DFT results

| crystal | space group | method | remark | result |
|---|---|---|---|---|
| LaBiTi2O6 | No. 123 | PBE | - | total spin moment 0.43 μB/formula unit |
| Fe2CoPtNi8 | No. 38 | PBEsol | another spin order may be lower | magnetic moment 12.29 μB per formula unit |
| W3CoNi4 | P4/mmm | SCAN | another spin order may be lower | magnetic moment 2.29 μB/formula unit |
| NaAg2IrBr8 | No. 2 | r2SCAN+rVV10 | - | magnetic moment 0.00 μB/formula unit |
| Pd5Al3 | Pbam | r2SCAN | - | total magnetic moment 0.00 μB/formula unit |
| PtRuF8 | P-1 | r2SCAN | - | total spin moment 0.00 μB/formula unit |
| K4RhO4 | No. 12 | r2SCAN | - | total magnetic moment 0.00 μB per formula unit |
| Ag2CrO2 | P-3m1 | HSE06 | - | net magnetic moment 2.82 μB/formula unit |
| RhGeO4 | No. 109 | r2SCAN | - | total magnetic moment 1.00 μB per formula unit |
| Mn3Co5C2 | P4/mbm | PBE | another spin order may be lower | total magnetic moment per formula unit 14.01 μB |
| Hf7Sn8TaF48 | No. 139 | r2SCAN0 | the magnetic order is undecided | net magnetic moment 1.00 μB per formula unit |
| Y12Fe2In3 | No. 139 | r2SCAN | - | total magnetic moment 0.00 μB per formula unit |
| ScNi2Al2Si | No. 63 | r2SCAN | - | magnetic moment 0.00 μB per formula unit |
| Ti5Sb | No. 65 | r2SCAN | - | total spin moment 0.00 μB per formula unit |
| Sr2CuO2Cl2 | No. 139 | PBEsol | - | net magnetic moment per formula unit 0.00 μB |
| VNb2Pt | No. 131 | vdW-DF | other calculations of this phase find no net moment | total magnetic moment per formula unit 0.54 μB |